When orthorhombic AlNbNi6 in #25 is calculated with DFT (r2SCAN), the density is 8.49 g/cm³, the energy above competing phases is 65 meV/atom, the cohesive energy is 5.05 eV/atom and the states at Fermi level is 0.53 per eV per atom.